Simulation summary

Formula; Space group; Method; Remark; Result
Pt2Mo2TiTa3; I4mm; PBEsol; -; cell volume V (16 atoms) 257.8 Å³
NiPt2Fe3; P4/mmm; EAM (force field); -; "cell volume V 73.09 Å³; number of atoms in the cell 6"
NbMgCsO4; F-43m; r2SCAN; -; "cell volume V 652.7 Å³; number of atoms in the cell 28"
Ga3V; I4/mmm; r2SCAN; -; "cell volume V 115.0 Å³; number of formula units Z 2"
LiAu2; P6/mmm; r2SCAN; -; cell volume V (Z = 1) 53.24 Å³
monoclinic wolframite scandium niobate; -; PET-OMAD-S (machine-learned potential); -; cell volume V (Z = 2) 138.1 Å³
niobium monosulfide; P-6m2; optB88-vdW; -; cell volume V (2 atoms) 32.05 Å³
Ga2Al4AsP5; P1; WC; -; cell volume V (12 atoms) 250.9 Å³
Pd4WV; P4/mmm; SevenNet-l3i5 (machine-learned potential); -; "cell volume V 90.05 Å³; number of formula units Z 1"
Sn3NiLa; Cmmm; r2SCAN; -; cell volume V (20 atoms) 488.2 Å³
Au3Pd7; C2/m; HISS; -; cell volume V (Z = 2) 313.9 Å³
K2CsHSe2O8; Cm; HSE06; -; "cell volume V 504.2 Å³; number of atoms in the cell 28"
LaTlSeTe; P-6m2; PBE0; -; "cell volume V 281.6 Å³; number of formula units Z 2"
potassium azide; R-3m; HSE06; -; "cell volume V (hexagonal axes) 250.6 Å³; number of atoms in the cell 12"
KGaThBr6; P-31c; r2SCAN+rVV10; -; cell volume V (Z = 2) 677.7 Å³
RbCuTe; Cmcm; r2SCAN; -; cell volume V (Z = 4) 440.5 Å³
LuSeO3F; P21/m; LC-ωPBE; -; "cell volume V 193.2 Å³; number of atoms in the cell 12"
rhenium ditelluride; Pa-3; LDA; -; "cell volume V 264.4 Å³; number of atoms in the cell 12; volume per atom 22.04 Å³"
NiInO3; P63/mmc; PBE; -; "cell volume V 114.5 Å³; number of atoms in the cell 10"
AgScMg2; I4/mmm; PBEsol; -; cell volume V (Z = 4) 323.7 Å³
Mg2GeS4; I-42m; r2SCAN; -; cell volume V (Z = 2) 337.0 Å³
half-Heusler FeTaSb; F-43m; LDA; -; "cell volume V 200.5 Å³; number of formula units Z 4"
Hf2VCN2; I4mm; MACE-MPA-0 (machine-learned potential); not the ground state; "cell volume V (12 atoms) 133.5 Å³; volume per atom 11.12 Å³"
calcium nitride; R-3c; r2SCAN; -; cell volume V (hexagonal axes, 30 atoms) 542.7 Å³